First-principles data

r2SCAN+rVV10 shifted to the HSE06 gap predicts that CH<sub>6</sub>ClNO (#57) has a refractive index at 589 nm (along a) of 1.57, a refractive index at 589 nm (along b) of 1.60 and a refractive index at 589 nm (along c) of 1.59.